Simulation summary

tetragonal SrCoSi in No. 129 by r²SCAN+rVV10 => area-normalized exfoliation energy 56.7 meV Å⁻², E_exfoliation 142 meV/atom, single-layer electronic density of states at the Fermi energy 0.85 per eV per atom, monolayer WF 2.85 eV, geometric thickness of one layer (without vdW radii) 5.28 Å
orthorhombic BaTi6O11 in No. 36 by r²SCAN+U => mh* along b 3.3 mₑ
triclinic RhAs11S12Br12 in No. 1 by HSE06+D3 => E_f -0.30 eV atom⁻¹
La3NiInS7 in P63 by r²SCAN and HSE06 => highest polar LO phonon frequency 370 cm^-1
cubic TaWMn4 in No. 216 by r2SCAN => 5d-projected local density of states at the Fermi level per eV per tantalum atom 0.77, 5d-projected local density of states at the Fermi level per eV per tungsten atom 0.82, 3d-projected local density of states at the Fermi level per eV per manganese atom 0.86
tetragonal Y10CuAu in No. 139 by r2SCAN => mean atomic volume 29.8 Å3/atom
trigonal V6AlSn in No. 143 by r2SCAN => E_f -0.15 eV atom⁻¹
trigonal ordered Ba0.5Sr0.5Ga2O4 in No. 162 by r²SCAN+D4 => orientationally averaged electronic relative permittivity εr,∞ 3.267, n_avg (long-wavelength limit, mean over directions) 1.808, optical anisotropy Δn (ne − no) -0.059
BaAlSn3 in R-3m by r2SCAN => E_f -0.35 eV atom⁻¹
BaNiZrS3 in Cmcm by r2SCAN => bulk modulus B0 78 GPa
CaS(100)/CdSiAs2(110) stack by r²SCAN+rVV10 with HSE06 band edges => valence band offset Ev(CaS) − Ev(CdSiAs2) -1.76 eV, conduction band offset Ec(CaS) − Ec(CdSiAs2) 0.19 eV
Zr2Pt2AlBi in I-42d by r2SCAN => dE_g/dP 12.6 meV/GPa, calculated bandgap volume deformation potential αV -1.70 eV, calculated direct band gap deformation potential ∂Eg,dir/∂ln V -1.70 eV, bulk modulus −V(∂P/∂V) 135 GPa